DFT results

Sr3Ga3SiGe2H3 (space group R3, rhombohedral) was studied in DFT (LDA), where its ΔE_mix vs. P3m1 SrGaGeH and P3m1 SrGaSiH equals 0.097 meV atom⁻¹.